Simulation summary

| Crystal | Symmetry | Method | Remark | Highest-frequency Γ mode without LO–TO splitting [cm^-1] |
|---|---|---|---|---|
| TaW$_2$ | No. 139 | DFT (PBEsol) | without LO-TO splitting | 211 |
| AlB2-type HfB2 | P6/mmm | PET-OMAD-S (machine-learned potential) | without LO-TO splitting | 764 |